First-principles data

AMSET without the carriers' screening of phonons (r²SCAN's bands fitted to HSE06's, without spin-orbit coupling) predicts that Ca3SbN (Pm-3m) (temperature: 600, bands: hse06, carriers: holes, doping: 19) has an AMSET-calculated hole mobility μ_h at 600 K of 36 cm² V⁻¹ s⁻¹, an AMSET-calculated p-type mobility at 600 K along the axis with the second-highest mobility of 36 cm² V⁻¹ s⁻¹, a Fröhlich scattering fraction for holes in the impurity-free crystal at 600 K of 99 %, a 1/τ_POP (holes, pure crystal, 600 K) of 139.0 per ps, a hole drift mobility μ computed using AMSET at a carrier density of 10¹⁹ cm⁻³ and 600 K of 32 cm² V⁻¹ s⁻¹ and a σ (p = 10¹⁹ cm⁻³, 600 K, AMSET) of 52 S/cm.
AMSET without the carriers' screening of phonons (r²SCAN's bands fitted to HSE06's, with spin-orbit coupling) predicts that HgAsP (Pna2_1) (temperature: 600, bands: hse06, carriers: holes, doping: 19) has an AMSET-calculated hole mobility μ_h at 600 K of 44 cm² V⁻¹ s⁻¹, an AMSET-calculated p-type mobility at 600 K along the axis with the second-highest mobility of 36 cm² V⁻¹ s⁻¹, a Fröhlich scattering fraction for holes in the impurity-free crystal at 600 K of 90 %, a 1/τ_POP (holes, pure crystal, 600 K) of 80.1 per ps, a hole drift mobility μ computed using AMSET at a carrier density of 10¹⁹ cm⁻³ and 600 K of 39 cm² V⁻¹ s⁻¹ and a σ (p = 10¹⁹ cm⁻³, 600 K, AMSET) of 63 S/cm.